Simulation summary

hexagonal Ag<sub>3</sub>Ca (P6<sub>3</sub>/mmc)
functional: r²SCAN
colour CIELAB (L*): 95
colour CIELAB (a*): -1
colour CIELAB (b*): 5
colour CIELAB (C*): 5